Calculated properties

[r2SCAN] Pt₄Si₅Ge₃ (No. 215): unit cell volume = 201.4 Å³, number of formula units Z = 1
[r2SCAN] Ba4Cu (Pm-3m): unit cell volume = 277.7 Å³, number of formula units Z = 1
[r2SCAN] BaPdP (No. 194): unit cell volume = 146.4 Å³, number of formula units Z = 2
[PET-OMat-S (machine-learned potential)] FeSi (No. 225) (remark: not the ground state): unit cell volume = 102.5 Å³, number of formula units Z = 4, volume per atom = 12.82 Å³
[MACE-MPA-0 (machine-learned potential)] Pd₁₂TeSeS₂ (No. 44) (remark: doubtful: it relaxed to a cell whose proportions differ from the given one's by over 8%): unit cell volume = 538.6 Å³, number of formula units Z = 2
[r2SCAN] ZrRh₂Zn (No. 123): unit cell volume = 61.88 Å³, number of atoms in the cell = 4
[r²SCAN+rVV10] Na₂PbSnCl₆ (No. 146): unit cell volume (hexagonal axes, 30 atoms) = 828.0 Å³, volume per atom = 27.60 Å³
[PET-OMAD-S (machine-learned potential)] Ca₂YAgSe₄ (No. 10): unit cell volume (8 atoms) = 193.2 Å³
[PBEsol] V3Al (P4/mmm): unit cell volume = 54.06 Å³, number of atoms in the cell = 4, volume per atom = 13.51 Å³
[r²SCAN+rVV10] galena (PbS) (No. 225): unit cell volume = 210.2 Å³, number of formula units Z = 4, volume per atom = 26.27 Å³
[BEEF-vdW] ZrTa5Ir2 (P-4m2): unit cell volume (8 atoms) = 141.4 Å³
[BLYP] TiPH (No. 216): unit cell volume (12 atoms) = 179.5 Å³, volume per atom = 14.96 Å³
[r2SCAN] La₃Mg₂Au₃Tl (No. 38): unit cell volume (Z = 2) = 459.9 Å³
[r²SCAN+rVV10] Sr₃PbSe₄ (No. 47): unit cell volume = 240.8 Å³, number of formula units Z = 1
[r2SCAN] Be₃GePN₅ (No. 5): unit cell volume (Z = 4) = 332.4 Å³
[PBE+D3(BJ)] In₄Se₃S (No. 160): unit cell volume (hexagonal axes) = 684.6 Å³, number of formula units Z = 3